First-principles data

## monoclinic YbTl3Cl6 in P2_1/c, no. 14
r2SCAN+rVV10 results
E_hull: 0.0 meV per atom
atomisation energy per atom: 3.43 eV per atom
calculated density: 5.54 g/cm^3
spin-orbit-corrected formation energy per atom: -1.669 eV per atom